- I6 K3 Y1 (R-3): TPSSh cell volume V (hexagonal axes) 1501 Å³, number of formula units Z 3
- Al3 Pt1 Ti2 (R-3m): EAM (force field) (remark: doubtful: it relaxed to a cell whose proportions differ from the given one's by over 8%) volume of the unit cell (hexagonal axes, 18 atoms) 299.6 Å³, volume per atom 16.64 Å³
- samarium selenite (Sm<sub>2</sub>(SeO<sub>3</sub>)<sub>3</sub>) (P-1): DFT-r2SCAN volume of the conventional unit cell 423.9 Å³, number of formula units Z 2
- Ag1 Cu4 Sn1 (F-43m): DFT-r2SCAN unit cell volume (Z = 4) 339.8 Å³
- C<sub>12</sub>H<sub>8</sub>CuIN<sub>4</sub> (P-1): r2SCAN+rVV10 volume of the unit cell (52 atoms) 615.2 Å³
- Co3 Fe3 Pt2 (Fmmm): DFT-r2SCAN (remark: doubtful: it relaxed to a cell whose proportions differ from the given one's by over 8%) unit cell volume 406.6 Å³, number of formula units Z 4, volume per atom 12.71 Å³
- L12 CrPt3 (Pm-3m): DFT-PBEsol conventional cell volume (Z = 1) 57.50 Å³
- LiScSn2 (P4/mmm): DFT-r2SCAN unit cell volume (Z = 1) 85.60 Å³
- Al1 As3 Ga1 In1 (P3m1): SevenNet-l3i5 (machine-learned potential) conventional cell volume 154.1 Å³, number of formula units Z 1
- N3 Ta1 W2 (I4/mmm): DFT-r2SCAN unit cell volume 129.1 Å³, number of formula units Z 2, volume per atom 10.76 Å³
- Ag2HgPbSTe3 (Cm): PET-OMAD-S (machine-learned potential) unit cell volume 497.6 Å³, number of formula units Z 2
- Ti2AgAl (I4/mmm): PET-OMat-S (machine-learned potential) cell volume 133.9 Å³, number of formula units Z 2